monoclinic TlNBr (P21/c) by r2SCAN+rVV10 → field gradient Vzz (Tl) -1.98 ×10²¹ V/m², field gradient's asymmetry (Tl) 0.83, field gradient Vzz (N) -11.4 ×10²¹ V/m², field gradient's asymmetry (N) 0.03, quadrupole coupling size (N) 5.62 MHz, highest NQR line (N) 4.25 MHz
rhombohedral Na2NbI6 (R-3) by r2SCAN+rVV10 → field gradient Vzz (Na) 0.069 ×10²¹ V/m², field gradient's asymmetry (Na) 0.31, quadrupole coupling size (Na) 0.174 MHz, highest NQR line (Na) 0.088 MHz, field gradient Vzz (Nb) 12.0 ×10²¹ V/m², field gradient's asymmetry (Nb) 0.15
hexagonal CaCo2Ga9 (P6/mmm) by r2SCAN → field gradient Vzz (Ca) -0.72 ×10²¹ V/m², field gradient's asymmetry (Ca) 0.00, quadrupole coupling size (Ca) 0.711 MHz, highest NQR line (Ca) 0.152 MHz, field gradient Vzz (Co) -1.92 ×10²¹ V/m², field gradient's asymmetry (Co) 0.00
hexagonal La3AgGeTe7 (P63) by r2SCAN+rVV10 → field gradient Vzz (Ag) 14.5 ×10²¹ V/m², field gradient's asymmetry (Ag) 0.00, field gradient Vzz (La) -5.09 ×10²¹ V/m², field gradient's asymmetry (La) 0.89, quadrupole coupling size (La) 25.3 MHz, highest NQR line (La) 4.96 MHz
monoclinic Sr2Ca2Au (C2/m) by r2SCAN → field gradient Vzz (Sr) -3.82 ×10²¹ V/m², field gradient's asymmetry (Sr) 0.52, quadrupole coupling size (Sr) 28.2 MHz, highest NQR line (Sr) 4.59 MHz
monoclinic KAg2GaF6 (P21/c) by r2SCAN → field gradient Vzz (Ga) -1.93 ×10²¹ V/m², field gradient's asymmetry (Ga) 0.38, quadrupole coupling size (Ga) 7.97 MHz, highest NQR line (Ga) 4.08 MHz
rhombohedral NaInO2 (R-3m) by r2SCAN → field gradient Vzz (Na) -0.41 ×10²¹ V/m², field gradient's asymmetry (Na) 0.00, quadrupole coupling size (Na) 1.03 MHz, highest NQR line (Na) 0.516 MHz, field gradient Vzz (In) 4.50 ×10²¹ V/m², field gradient's asymmetry (In) 0.00
hexagonal YRh2Si (P63/mmc) by r2SCAN → field gradient Vzz (Rh) 6.03 ×10²¹ V/m², field gradient's asymmetry (Rh) 0.80
orthorhombic CaPd3O6 (Cmmm) by r2SCAN → field gradient Vzz (Ca) -5.57 ×10²¹ V/m², field gradient's asymmetry (Ca) 0.25, quadrupole coupling size (Ca) 5.50 MHz, highest NQR line (Ca) 1.17 MHz
cubic Mg3WO6 (Pa-3) by r2SCAN → field gradient Vzz (Mg) 3.07 ×10²¹ V/m², field gradient's asymmetry (Mg) 0.48, quadrupole coupling size (Mg) 14.8 MHz, highest NQR line (Mg) 4.26 MHz, field gradient Vzz (W) 10.4 ×10²¹ V/m², field gradient's asymmetry (W) 0.00
orthorhombic Li2MnGeSe4 (Pmn21) by r2SCAN → field gradient Vzz (Li) -0.041 ×10²¹ V/m², field gradient's asymmetry (Li) 0.61, quadrupole coupling size (Li) 0.040 MHz, highest NQR line (Li) 0.021 MHz, field gradient Vzz (Mn) 1.17 ×10²¹ V/m², field gradient's asymmetry (Mn) 0.15
Li2LaPuO2Se2 (P4mm) by r2SCAN → field gradient Vzz (Li) 0.033 ×10²¹ V/m², field gradient's asymmetry (Li) 0.76, quadrupole coupling size (Li) 0.032 MHz, highest NQR line (Li) 0.018 MHz, field gradient Vzz (La) 8.45 ×10²¹ V/m², field gradient's asymmetry (La) 0.20
monoclinic MgAg2Au6 (C2/m) by r2SCAN → field gradient Vzz (Mg) -0.20 ×10²¹ V/m², field gradient's asymmetry (Mg) 0.70, quadrupole coupling size (Mg) 0.979 MHz, highest NQR line (Mg) 0.272 MHz, field gradient Vzz (Ag) 3.66 ×10²¹ V/m², field gradient's asymmetry (Ag) 0.14
In3GaO6 (Ia-3) by r2SCAN → field gradient Vzz (In) 9.51 ×10²¹ V/m², field gradient's asymmetry (In) 0.48, quadrupole coupling size (In) 178 MHz, highest NQR line (In) 29.0 MHz, field gradient Vzz (Ga) 3.30 ×10²¹ V/m², field gradient's asymmetry (Ga) 0.00
tetragonal BaSr2CaCu (P4/mmm) by r2SCAN → field gradient Vzz (Ba) -3.43 ×10²¹ V/m², field gradient's asymmetry (Ba) 0.00, quadrupole coupling size (Ba) 19.6 MHz, highest NQR line (Ba) 9.80 MHz, field gradient Vzz (Sr) -5.11 ×10²¹ V/m², field gradient's asymmetry (Sr) 0.24
orthorhombic Ca2AgUS5 (Cmc21) by r2SCAN → field gradient Vzz (Ag) -9.79 ×10²¹ V/m², field gradient's asymmetry (Ag) 0.69
orthorhombic Cd(SO2)2(AsF6)2 (Fdd2) by r2SCAN → field gradient Vzz (Cd) 3.83 ×10²¹ V/m², field gradient's asymmetry (Cd) 0.78, field gradient Vzz (As) 4.22 ×10²¹ V/m², field gradient's asymmetry (As) 0.77, quadrupole coupling size (As) 31.8 MHz, highest NQR line (As) 17.4 MHz
rhombohedral MnZr(BO3)2 (R-3) by r2SCAN+U → field gradient Vzz (O) -5.74 ×10²¹ V/m², field gradient's asymmetry (O) 0.84, quadrupole coupling size (O) 3.55 MHz, highest NQR line (O) 0.964 MHz
trigonal Ba3MnTi2O8 (P-3m1) by r2SCAN+U → field gradient Vzz (Mn) -2.47 ×10²¹ V/m², field gradient's asymmetry (Mn) 0.00, quadrupole coupling size (Mn) 19.7 MHz, highest NQR line (Mn) 5.91 MHz, field gradient Vzz (Ti) -4.61 ×10²¹ V/m², field gradient's asymmetry (Ti) 0.00
triclinic C13H15NO3 (P-1) by r2SCAN+rVV10 → field gradient Vzz (N) -4.48 ×10²¹ V/m², field gradient's asymmetry (N) 0.59, quadrupole coupling size (N) 2.22 MHz, highest NQR line (N) 1.99 MHz
monoclinic Ba6AsTe2Br3 (C2/m) by r2SCAN+rVV10 → field gradient Vzz (As) 2.20 ×10²¹ V/m², field gradient's asymmetry (As) 0.09, quadrupole coupling size (As) 16.6 MHz, highest NQR line (As) 8.29 MHz, field gradient Vzz (Te) 3.81 ×10²¹ V/m², field gradient's asymmetry (Te) 0.00
monoclinic Mg5CrS6 (C2/m) by r2SCAN → field gradient Vzz (Cr) 9.12 ×10²¹ V/m², field gradient's asymmetry (Cr) 0.00, quadrupole coupling size (Cr) 33.1 MHz, highest NQR line (Cr) 16.5 MHz
monoclinic BaSrPuN3 (C2/c) by r2SCAN → field gradient Vzz (Ba) 9.39 ×10²¹ V/m², field gradient's asymmetry (Ba) 0.43, quadrupole coupling size (Ba) 53.6 MHz, highest NQR line (Ba) 27.6 MHz, field gradient Vzz (Sr) 8.53 ×10²¹ V/m², field gradient's asymmetry (Sr) 0.05
orthorhombic Ba2InAlSe5 (Cmc21) by r2SCAN+rVV10 → field gradient Vzz (In) 3.73 ×10²¹ V/m², field gradient's asymmetry (In) 0.20, quadrupole coupling size (In) 69.7 MHz, highest NQR line (In) 11.6 MHz, field gradient Vzz (Al) -1.02 ×10²¹ V/m², field gradient's asymmetry (Al) 0.89